crystal & space group & case & functional & remark & result \\
\hline
hexagonal chromium disilicide & - & As substituting for Si (As_{Si}), defect formation energy minimized over growth conditions & r2SCAN with HSE06 band edges & - & formation energy with Fermi level at valence band top (charge +1) 1.11 eV; formation energy with Fermi level at valence band top (charge 0) 2.13 eV \\
Ga1 Sc3 Te6 & Cmc2₁, no. 36 & Zr substituting for Sc (Zr_{Sc}), Wyckoff position 4a at (0, 0.09, 0), chemical potentials most favourable to the defect & r2SCAN+rVV10 with HSE06 band edges & further charges may be stable & formation energy with Fermi level at valence band top (charge +1) -0.38 eV; formation energy with Fermi level at valence band top (charge 0) 0.64 eV \\
α-germanium(II) telluride & - & Li substituting for Ge (Li_{Ge}), defect formation energy minimized over growth conditions & r2SCAN+rVV10 with HSE06 band edges & - & formation energy with Fermi level at valence band top (charge 0) 0.09 eV; formation energy with Fermi level at valence band top (charge -1) 0.09 eV \\
Ag1 Ca1 P1 & P6̄2m, no. 189 & native Ag interstitial (Agᵢ), defect formation energy minimized over growth conditions & r2SCAN with HSE06 band edges & - & formation energy with Fermi level at valence band top (charge +1) 3.29 eV; formation energy with Fermi level at valence band top (charge 0) 3.44 eV \\
2H-copper(I) aluminate & - & Cu antisite on the Al site (Cu_{Al}), defect formation energy minimized over growth conditions & r2SCAN with HSE06 band edges & further charges may be stable & formation energy with Fermi level at valence band top (charge -1) 1.99 eV; formation energy with Fermi level at valence band top (charge -2) 4.94 eV \\
Bi1 Sb3 Te6 & Cm, no. 8 & Bi antisite on the Sb site (Bi_{Sb}), Wyckoff position 2a at (0.69, 0, 0.9), chemical potentials most favourable to the defect & r2SCAN+rVV10 with HSE06 band edges & - & formation energy with Fermi level at valence band top (charge 0) -0.02 eV \\
Ba1 H2 O10 V2 Zn3 & R3̄m, no. 166 & O vacancy (Vac_{O}), 18h position, fractional coordinates 0.16, 0.84, 0.56, optimal growth conditions for forming this defect & r2SCAN with HSE06 band edges & further charges may be stable; By its imaginary polar vibration the perfect crystal would distort at 0 K, and these numbers are for the undistorted form & formation energy with Fermi level at valence band top (charge +2) -3.24 eV; formation energy with Fermi level at valence band top (charge +1) -0.17 eV \\
zinc-blende GeSi & - & Ni substituting for Ge (Ni_{Ge}), defect formation energy minimized over growth conditions & r2SCAN with HSE06 band edges & further charges may be stable & formation energy with Fermi level at valence band top (charge 0) 2.36 eV; formation energy with Fermi level at valence band top (charge -1) 2.90 eV; formation energy with Fermi level at valence band top (charge -2) 3.79 eV; formation energy with Fermi level at valence band top (charge -3) 5.17 eV; formation energy with Fermi level at valence band top (charge -4) 6.97 eV \\
delta-strontium metasilicate & - & native Si interstitial (Siᵢ), defect formation energy minimized over growth conditions & r2SCAN with HSE06 band edges & - & formation energy with Fermi level at valence band top (charge +4) -8.65 eV; formation energy with Fermi level at valence band top (charge +3) -5.41 eV; formation energy with Fermi level at valence band top (charge +2) -3.39 eV; formation energy with Fermi level at valence band top (charge +1) 0.67 eV; formation energy with Fermi level at valence band top (charge 0) 4.74 eV; formation energy with Fermi level at valence band top (charge -1) 9.13 eV \\
beta-InSe & P63/mmc & Se vacancy, in the growth that favours it most & r2SCAN+rVV10 with HSE06 band edges & - & formation energy with Fermi level at valence band top (charge +1) 1.59 eV; formation energy with Fermi level at valence band top (charge 0) 1.27 eV; formation energy with Fermi level at valence band top (charge -1) 2.40 eV; formation energy with Fermi level at valence band top (charge -2) 3.91 eV \\
Ag1 In1 Mg2 Se4 & Cm, no. 8 & Ag antisite on the Mg site (Ag_{Mg}), Wyckoff position 2a at (0.23, 0, 0.58), chemical potentials most favourable to the defect & r2SCAN+rVV10 with HSE06 band edges & further charges may be stable & formation energy with Fermi level at valence band top (charge 0) 0.53 eV; formation energy with Fermi level at valence band top (charge -1) 0.92 eV \\
Ba1 O8 P2 Si1 & C2/m, no. 12 & Mn substituting for Si (Mn_{Si}), defect formation energy minimized over growth conditions & r2SCAN with HSE06 band edges & - & formation energy with Fermi level at valence band top (charge -1) 3.37 eV; formation energy with Fermi level at valence band top (charge -2) 8.32 eV \\
Ag1 Cu1 Ga1 In1 Te4 & I4̄, no. 82 & interstitial H atom (Hᵢ), defect formation energy minimized over growth conditions & r2SCAN+rVV10 with HSE06 band edges & - & formation energy with Fermi level at valence band top (charge +1) 1.33 eV; formation energy with Fermi level at valence band top (charge 0) 2.35 eV; formation energy with Fermi level at valence band top (charge -1) 2.47 eV \\
Bi1 O6 Sb1 Sn1 & P3̄1c, no. 163 & Al substituting for Sn (Al_{Sn}), defect formation energy minimized over growth conditions & r2SCAN with HSE06 band edges & further charges may be stable & formation energy with Fermi level at valence band top (charge 0) 1.50 eV; formation energy with Fermi level at valence band top (charge -1) 1.72 eV \\
WMoSe4 & P-6m2 & Nb on Mo's site, in the growth that favours it most & r2SCAN+rVV10 with HSE06 band edges & - & formation energy with Fermi level at valence band top (charge 0) 0.35 eV; formation energy with Fermi level at valence band top (charge -1) 0.44 eV \\
Cd1 Cu2 Se3 Si1 Te1 & Cm, no. 8 & Si vacancy (V_{Si}), defect formation energy minimized over growth conditions & r2SCAN with HSE06 band edges & - & formation energy with Fermi level at valence band top (charge +1) 2.44 eV; formation energy with Fermi level at valence band top (charge -4) 7.37 eV \\
orthorhombic perovskite strontium hafnium oxide & Pnma, no. 62 & Li substituting for Sr (Li_{Sr}), defect formation energy minimized over growth conditions & r2SCAN with HSE06 band edges & - & formation energy with Fermi level at valence band top (charge +1) 1.87 eV; formation energy with Fermi level at valence band top (charge 0) 2.26 eV; formation energy with Fermi level at valence band top (charge -1) 3.16 eV \\
rock-salt baria & Fm3̄m, no. 225 & F substituting for O (F_{O}), defect formation energy minimized over growth conditions & r2SCAN with HSE06 band edges & further charges may be stable & formation energy with Fermi level at valence band top (charge +1) -3.01 eV \\
Ga3 O7 P1 & R3m, no. 160 & interstitial H atom (Hᵢ), defect formation energy minimized over growth conditions & r2SCAN with HSE06 band edges & - & formation energy with Fermi level at valence band top (charge +1) -2.21 eV; formation energy with Fermi level at valence band top (charge -1) 6.67 eV \\
MgGeN₂ (magnesium germanium nitride) & Cm, no. 8 & Sb substituting for Ge (Sb_{Ge}), lattice site 2a (0.5 0 0.51), host decomposition products as atomic reservoirs & r2SCAN with HSE06 band edges & further charges may be stable & formation energy with Fermi level at valence band top (charge +1) 0.55 eV; formation energy with Fermi level at valence band top (charge -1) 5.57 eV \\
wurtzite beryllium selenide & - & Al substituting for Be (Al_{Be}), defect formation energy minimized over growth conditions & r2SCAN with HSE06 band edges & - & formation energy with Fermi level at valence band top (charge +1) -1.30 eV; formation energy with Fermi level at valence band top (charge -1) 5.54 eV \\
double perovskite Sr₂CaWO₆ & P2₁/c, no. 14 & Sr vacancy (V_{Sr}), defect formation energy minimized over growth conditions & r2SCAN with HSE06 band edges & - & formation energy with Fermi level at valence band top (charge +2) 1.15 eV; formation energy with Fermi level at valence band top (charge +1) 2.01 eV; formation energy with Fermi level at valence band top (charge -1) 4.69 eV; formation energy with Fermi level at valence band top (charge -2) 6.27 eV \\
S3 Sr2 Zn1 & Pnma, no. 62 & La substituting for Sr (La_{Sr}), growth environment most conducive to this defect, lattice site 4c (0.08, 0.25, 0.21) & r2SCAN with HSE06 band edges & further charges may be stable & formation energy with Fermi level at valence band top (charge +1) -2.17 eV \\
Ba1 Te4 Y2 & Pnma, no. 62 & Zr substituting for Y (Zr_{Y}), growth environment most conducive to this defect, lattice site 4c (0.08, 0.25, 0.9) & r2SCAN+rVV10 with HSE06 band edges & further charges may be stable & formation energy with Fermi level at valence band top (charge +1) -0.67 eV; formation energy with Fermi level at valence band top (charge 0) 0.43 eV; formation energy with Fermi level at valence band top (charge -1) 2.14 eV \\
tetragonal lanthanum oxide fluoride & - & native La interstitial (Laᵢ), defect formation energy minimized over growth conditions & r2SCAN with HSE06 band edges & further charges may be stable & formation energy with Fermi level at valence band top (charge +3) -7.69 eV; formation energy with Fermi level at valence band top (charge +2) -4.18 eV \\
Ag2 Cd1 Se4 Si1 & I4̄2m, no. 121 & interstitial H atom (Hᵢ), defect formation energy minimized over growth conditions & r2SCAN+rVV10 with HSE06 band edges & - & formation energy with Fermi level at valence band top (charge +1) 0.76 eV; formation energy with Fermi level at valence band top (charge -1) 2.75 eV \\
F1 Rh1 S1 & P3m1, no. 156 & Br substituting for S (Br_{S}), defect formation energy minimized over growth conditions & r2SCAN+rVV10 with HSE06 band edges & - & formation energy with Fermi level at valence band top (charge +1) 0.35 eV; formation energy with Fermi level at valence band top (charge 0) 1.67 eV; formation energy with Fermi level at valence band top (charge -1) 3.53 eV; formation energy with Fermi level at valence band top (charge -2) 6.28 eV \\
orthorhombic Bi$_3$B$_5$O$_{12}$ & Pnma & Ce incorporated on the Bi sublattice, 8d site (0.01, 0.51, 0.6), growth conditions most favorable to the defect & r2SCAN+rVV10 with HSE06 band edges & - & formation energy with Fermi level at valence band top (charge +1) -1.33 eV; formation energy with Fermi level at valence band top (charge 0) 0.75 eV; formation energy with Fermi level at valence band top (charge -1) 4.95 eV \\
LSO (lutetium orthosilicate) & - & interstitial H atom (Hᵢ), defect formation energy minimized over growth conditions & r2SCAN with HSE06 band edges & - & formation energy with Fermi level at valence band top (charge +1) -1.97 eV; formation energy with Fermi level at valence band top (charge -1) 6.07 eV \\
alpha-AgGaO2 & R-3m & Mg on Ga's site, in equilibrium with the phases into which the crystal would decompose & r2SCAN with HSE06 band edges & - & formation energy with Fermi level at valence band top (charge 0) 1.69 eV; formation energy with Fermi level at valence band top (charge -1) 1.78 eV \\
orthorhombic germanium(II) sulfide & Pnma, no. 62 & native S interstitial (Sᵢ), defect formation energy minimized over growth conditions & r2SCAN+rVV10 with HSE06 band edges & - & formation energy with Fermi level at valence band top (charge -2) 5.20 eV \\
huntite-type holmium aluminium borate & - & Si substituting for Al (Si_{Al}), defect formation energy minimized over growth conditions & r2SCAN with HSE06 band edges & - & formation energy with Fermi level at valence band top (charge +1) -2.98 eV; formation energy with Fermi level at valence band top (charge 0) 3.33 eV; formation energy with Fermi level at valence band top (charge -1) 9.94 eV \\